Simulation summary

crystal	symmetry	method	density [g/cm³]	energy above competing phases [meV/atom]	cohesive energy [eV/atom]
monoclinic IrF5	C2/c	r2SCAN meta-GGA	5.88	38	3.49